First-principles data

According to MACE-MPA-0 (machine-learned potential), Au₂CuSn (Pm, #6) has a unit cell volume (4 atoms) of 78.29 Å³.

According to r²SCAN, CaPd₂Cu₃ (Cmmm, #65) has a unit cell volume of 191.9 Å³, a number of atoms in the cell of 12 and a volume per atom of 15.99 Å³.

According to PET-OMAD-S+D3(BJ) (machine-learned potential), Ag₂HfBr₅Cl (Cm, #8) has a unit cell volume of 462.2 Å³, a number of formula units Z of 2 and a volume per atom of 25.68 Å³.

At the r²SCAN level, Li₂VO₃ (R3̄c, #167) shows a unit cell volume (hexagonal axes, 36 atoms) of 288.0 Å³.

At the PBEsol level, LaHg₂ (P6/mmm, #191) shows a unit cell volume of 75.93 Å³ and a number of atoms in the cell of 3.

According to SCAN, CsKMgPb (P2₁/m, #11) has a unit cell volume of 350.8 Å³ and a number of formula units Z of 2.

At the MACE-MPA-0 (machine-learned potential) level, LiScAgAl (F4̄3m, #216) shows a unit cell volume (Z = 4) of 275.0 Å³ and a volume per atom of 17.19 Å³.

According to MS-PBEl, ordered SnS₀.₇₅Se₀.₂₅ (Pmmm, #47) has a unit cell volume (8 atoms) of 202.7 Å³.

According to r2SCAN+rVV10, NiIn2Se4 (P-3m1) has a unit cell volume (Z = 1) of 178.2 Å³ and a volume per atom of 25.45 Å³.

At the r2SCAN+rVV10 level, LiMgGeS₃ (P3̄1m, #162) shows a unit cell volume (12 atoms) of 223.4 Å³ and a volume per atom of 18.62 Å³.

According to PET-OMat-S (machine-learned potential), Ta₃NbO₁₀ (Pm, #6) has a unit cell volume of 199.0 Å³ and a number of formula units Z of 1.

At the PBEsol level, Be2Zn3S2Se3 (R3m) shows a unit cell volume (hexagonal axes) of 568.4 Å³ and a number of atoms in the cell of 30.

According to r²SCAN, Li₄MgWN₄ (Pmmn, #59) has a unit cell volume of 221.2 Å³ and a number of formula units Z of 2.

At the rev-vdW-DF2 level, Si2CSn (R3m) shows a unit cell volume (hexagonal axes) of 204.7 Å³, a number of formula units Z of 3 and a volume per atom of 17.05 Å³.

At the r²SCAN level, Ca₃Y₂UN₆ (C2/m, #12) shows a unit cell volume (Z = 2) of 354.5 Å³.

According to BKS (force field), orthorhombic tridymite (silica) (C222₁, #20) has a unit cell volume of 355.6 Å³, a number of atoms in the cell of 24 and a volume per atom of 14.82 Å³.

According to HSE06+D3, Cr5B3 (I4/mcm) has a unit cell volume of 287.7 Å³ and a number of formula units Z of 4.

At the r2SCAN+rVV10 level, C₁₅H₁₂N₂O₂S (P2₁, #4) shows a unit cell volume (Z = 2) of 634.2 Å³.

According to r²SCAN, LiNbCo₂B₈ (Amm2, #38) has a unit cell volume of 196.1 Å³ and a number of atoms in the cell of 24.

According to r²SCAN, Li₃FeP₂ (Pn3̄m, #224) has a unit cell volume (Z = 2) of 179.3 Å³.

According to r²SCAN, SrVAlS₄ (P4/nbm, #125) has a unit cell volume of 338.0 Å³ and a number of atoms in the cell of 14.

At the PET-MAD-S 1.6 (machine-learned potential) level, In₆AlN₇ (I4̄m2, #119) shows a unit cell volume of 412.6 Å³ and a number of formula units Z of 2.

According to PBE, Hf₃Ta₅Rh₁₀Al₂ (P4/mmm, #123) has a unit cell volume of 318.2 Å³ and a number of atoms in the cell of 20.

At the BLYP level, MoSi2 (Fm-3m) shows a unit cell volume of 215.0 Å³ and a number of formula units Z of 4.